tetragonal S3 Sr1 (P-421m) / r²SCAN+SOC / intrinsic σ/τ at 900 K: 0.00014 ×10¹⁸ per Ω m s
Sb2OTe2 (C2/m) / HSE06+SOC / intrinsic σ/τ at room temperature: 0.0070 ×10¹⁸ per Ω m s / intrinsic σ/τ at 600 K: 0.56 ×10¹⁸ per Ω m s / intrinsic σ/τ at 900 K: 2.8 ×10¹⁸ per Ω m s
monoclinic Cd1 P1 Sb1 (C2) / r²SCAN+SOC (remark: The undoped crystal's own electrons and holes change the coefficient by 10 μV/K or more up to 10¹⁸ per cm³ at 600 K and up to 10¹⁹ at 900 K, and the second set's often at heavier doping and lower temperature too. Those values hang on the gap, and on giving electrons and holes the same relaxation time. r2SCAN usually makes a gap too narrow. HSE06 gives these bands a gap of 0.69 eV) / undoped electrical conductivity over relaxation time along the best-conducting direction at room temperature: 0.00042 ×10¹⁸ per Ω m s / undoped electrical conductivity over relaxation time along the best-conducting direction at 600 K: 0.12 ×10¹⁸ per Ω m s / undoped electrical conductivity over relaxation time along the best-conducting direction at 900 K: 0.98 ×10¹⁸ per Ω m s / σ/τ (no doping, second principal direction, T = 300 K): 0.00019 ×10¹⁸ per Ω m s / σ/τ (no doping, second principal direction, T = 600 K): 0.059 ×10¹⁸ per Ω m s / σ/τ (no doping, second principal direction, T = 900 K): 0.54 ×10¹⁸ per Ω m s
orthorhombic Ba1 Cu1 S3 Sc1 (Cmcm) / r²SCAN+SOC (remark: The undoped crystal's own electrons and holes change the coefficient by 10 μV/K or more up to 10¹⁸ per cm³ at 900 K, and the second set's often at heavier doping and lower temperature too. Those values hang on the gap, and on giving electrons and holes the same relaxation time. r2SCAN usually makes a gap too narrow. HSE06 gives these bands a gap of 1.76 eV) / undoped electrical conductivity over relaxation time along the a axis at 600 K: 0.00028 ×10¹⁸ per Ω m s / undoped electrical conductivity over relaxation time along the a axis at 900 K: 0.016 ×10¹⁸ per Ω m s / b-axis electrical conductivity per relaxation time σ/τ of the undoped material at 600 K: 7.6e-05 ×10¹⁸ per Ω m s / b-axis electrical conductivity per relaxation time σ/τ of the undoped material at 900 K: 0.0044 ×10¹⁸ per Ω m s / ratio of c-axis electrical conductivity to relaxation time at 600 K without doping: 0.00011 ×10¹⁸ per Ω m s / ratio of c-axis electrical conductivity to relaxation time at 900 K without doping: 0.0065 ×10¹⁸ per Ω m s
rhombohedral Al2 C1 N1 O1 Sc1 (R-3m) / r²SCAN+SOC (remark: The undoped crystal's own electrons and holes change the coefficient by 10 μV/K or more up to 10¹⁹ per cm³ at 600 K and up to 10²⁰ at 900 K, and the second set's often at heavier doping and lower temperature too. Those values hang on the gap, and on giving electrons and holes the same relaxation time. r2SCAN usually makes a gap too narrow. HSE06 gives these bands a gap of 1.08 eV) / undoped electrical conductivity over relaxation time along the a axis at room temperature: 0.0018 ×10¹⁸ per Ω m s / undoped electrical conductivity over relaxation time along the a axis at 600 K: 0.30 ×10¹⁸ per Ω m s / undoped electrical conductivity over relaxation time along the a axis at 900 K: 1.9 ×10¹⁸ per Ω m s / ratio of c-axis electrical conductivity to relaxation time at room temperature without doping: 0.00015 ×10¹⁸ per Ω m s / ratio of c-axis electrical conductivity to relaxation time at 600 K without doping: 0.011 ×10¹⁸ per Ω m s / ratio of c-axis electrical conductivity to relaxation time at 900 K without doping: 0.038 ×10¹⁸ per Ω m s
Rb6AlSb3 (P21/m) / r²SCAN+SOC (remark: The undoped crystal's own electrons and holes change the coefficient by 10 μV/K or more up to 10¹⁸ per cm³ at 600 K and up to 10¹⁹ at 900 K, and the second set's often at heavier doping and lower temperature too. Those values, of which some even have their sign reversed, hang on the gap, and on giving electrons and holes the same relaxation time. r2SCAN usually makes a gap too narrow. HSE06 gives these bands a gap of 0.89 eV) / intrinsic σ/τ at 600 K: 0.0035 ×10¹⁸ per Ω m s / intrinsic σ/τ at 900 K: 0.065 ×10¹⁸ per Ω m s
BiAlAsO6 (P-31c) / r²SCAN+SOC (remark: The undoped crystal's own electrons and holes change the coefficient by 10 μV/K or more up to 10²¹ per cm³ at 300 K, up to 10²¹ at 600 K and up to 10²¹ at 900 K, and the second set's often at heavier doping and lower temperature too. Those values hang on the overlap, and on giving electrons and holes the same relaxation time. r2SCAN can close a real gap. HSE06 gives these bands no gap) / undoped electrical conductivity over relaxation time along the a axis at room temperature: 87 ×10¹⁸ per Ω m s / undoped electrical conductivity over relaxation time along the a axis at 600 K: 100 ×10¹⁸ per Ω m s / undoped electrical conductivity over relaxation time along the a axis at 900 K: 110 ×10¹⁸ per Ω m s / ratio of c-axis electrical conductivity to relaxation time at room temperature without doping: 170 ×10¹⁸ per Ω m s / ratio of c-axis electrical conductivity to relaxation time at 600 K without doping: 190 ×10¹⁸ per Ω m s / ratio of c-axis electrical conductivity to relaxation time at 900 K without doping: 200 ×10¹⁸ per Ω m s
triclinic Al2 B28 Zn1 (P1) / r²SCAN+SOC (remark: The undoped crystal's own electrons and holes change the coefficient by 10 μV/K or more up to 10¹⁹ per cm³ at 900 K, and the second set's often at heavier doping and lower temperature too. Those values hang on the gap, and on giving electrons and holes the same relaxation time. r2SCAN usually makes a gap too narrow. HSE06 gives these bands a gap of 1.27 eV) / undoped electrical conductivity over relaxation time along the best-conducting direction at 600 K: 0.0043 ×10¹⁸ per Ω m s / undoped electrical conductivity over relaxation time along the best-conducting direction at 900 K: 0.099 ×10¹⁸ per Ω m s / σ/τ (no doping, second principal direction, T = 600 K): 0.0031 ×10¹⁸ per Ω m s / σ/τ (no doping, second principal direction, T = 900 K): 0.072 ×10¹⁸ per Ω m s / intrinsic conductivity per relaxation time σ/τ at 600 K along the least conductive axis: 0.0015 ×10¹⁸ per Ω m s / intrinsic conductivity per relaxation time σ/τ at 900 K along the least conductive axis: 0.038 ×10¹⁸ per Ω m s